First-principles data

[GGA-PBEsol] Hg₂PtCu₃ (space group P3̄m1): lowest optical phonon at the zone centre (negative if imaginary) = 60.64 cm⁻¹